{"compound": "tetragonal NaMgAs(001) contacted by orthorhombic YGe3(010)", "method": "r2SCAN+rVV10 with HSE06 band edges", "remark": "this method failed a lab check: a barrier's change between two metals on one substrate", "Schottky barrier height for electrons [eV]": 1.24, "Schottky barrier height for holes [eV]": 0.520}
{"compound": "hexagonal beryllium oxide (0001)A contacted by cubic ZrRh3(111)", "method": "r2SCAN+rVV10 with HSE06 band edges", "remark": "this method failed a lab check: a barrier's change between two metals on one substrate", "Schottky barrier height for electrons [eV]": 5.45, "Schottky barrier height for holes [eV]": 4.15}
{"compound": "rhodium dioxide/germanium(100)", "method": "r2SCAN with HSE06 band edges", "remark": "this method failed its lab check", "Schottky barrier height for electrons [eV]": 0.73}
{"compound": "L-Mg2NF(001) contacted by β-Mo2N(001)", "method": "r2SCAN+rVV10 with HSE06 band edges", "remark": "this method failed a lab check: a barrier's change between two metals on one substrate", "Schottky barrier height for electrons [eV]": 0.714, "Schottky barrier height for holes [eV]": 2.96}
{"compound": "tin selenide (010) (Cmcm) contacted by orthorhombic Pd2B(010)", "method": "r2SCAN+rVV10 with HSE06 band edges", "remark": "this method failed a lab check: a barrier's change between two metals on one substrate", "Schottky barrier height for electrons [eV]": 0.08, "Schottky barrier height for holes [eV]": 0.41}
{"compound": "VRh3 on 6H-SiC(000-1)", "method": "r2SCAN with HSE06 band edges", "remark": "this method failed its lab check", "Schottky barrier height for electrons [eV]": 1.86, "Schottky barrier height for holes [eV]": 1.05}
{"compound": "substitutional P on the Si site at the NiSi(010)/Si(001) interface", "system": "1.69×10¹⁴ cm⁻²", "method": "DFT (r2SCAN)", "remark": "an idealized interface; this method failed its lab check", "electron injection barrier at the contact [eV]": 0.44, "p-type Schottky barrier height [eV]": 0.34}
{"compound": "perovskite yttrium scandate (001) contacted by bcc molybdenum(110), lattice match 2", "method": "r2SCAN+rVV10 with HSE06 band edges", "remark": "this method failed a lab check: a barrier's change between two metals on one substrate", "Schottky barrier height for electrons [eV]": 2.16, "Schottky barrier height for holes [eV]": 4.14}
{"compound": "wurtz-stannite Cu2CdSiS4(010) contacted by cubic SrMg(100)", "method": "r2SCAN+rVV10 with HSE06 band edges", "remark": "this method failed a lab check: a barrier's change between two metals on one substrate", "Schottky barrier height for electrons [eV]": 0.369, "Schottky barrier height for holes [eV]": 1.99}
{"compound": "1L-α-In2Se3 (octahedral indium down)/tin(100) interface", "method": "r2SCAN+rVV10 with HSE06 band edges", "remark": "this method failed a lab check: a barrier's change between two contacts, against spectra", "Schottky barrier height for electrons [eV]": -0.45, "Schottky barrier height for holes [eV]": 1.988}
{"compound": "interface between bismuth(0001) and rock salt-type potassium bromide (110)", "method": "r2SCAN+rVV10 with HSE06 band edges", "Schottky barrier height for electrons [eV]": 2.68}
{"compound": "Cmcm ZrGe2(010) on I4/mmm SnF4(001)", "method": "r2SCAN+rVV10 with HSE06 band edges", "remark": "this method failed a lab check: a barrier's change between two metals on one substrate", "Schottky barrier height for electrons [eV]": 0.14, "Schottky barrier height for holes [eV]": 5.40}
{"compound": "Fm-3m Ag(110) on P-1 HfZrO4(101) [baddeleyite (-101)]", "method": "r2SCAN+rVV10 with HSE06 band edges", "remark": "this method failed a lab check: a barrier's change between two metals on one substrate", "Schottky barrier height for electrons [eV]": 1.63, "Schottky barrier height for holes [eV]": 3.74}
{"compound": "lanthanum monogermanide/Cd2SeTe(001)", "method": "r2SCAN with HSE06 band edges", "remark": "this method failed its lab check", "Schottky barrier height for electrons [eV]": -0.33, "Schottky barrier height for holes [eV]": 1.42}
{"compound": "CaBi2/silicon(111)", "method": "r2SCAN with HSE06 band edges", "remark": "this method failed its lab check", "Schottky barrier height for electrons [eV]": 0.80, "Schottky barrier height for holes [eV]": 0.32}
{"compound": "interface between ruthenium aluminide (110) and rock salt-type scandium nitride (001)", "method": "r2SCAN+rVV10 with HSE06 band edges", "Schottky barrier height for electrons [eV]": -0.10}